Calculated properties

DFT-HSE06 predicts that a S_F center in SnB₂O₃F₂ (P31m) (remark: further charges may be stable) has a transition level above valence band (0/-1) of 1.77 eV and a transition level below conduction band (0/-1) of 4.03 eV.